DFT results

formula, symmetry, method, result
Ni3CuAl2, P4/mmm, MACE-MPA-0 (machine-learned potential), unit-cell volume 70.79 Å³; number of atoms in the cell 6; volume per atom 11.80 Å³
CuAu-ordered Al0.5Ga0.5As, P-4m2, PBE, unit-cell volume (4 atoms) 95.16 Å³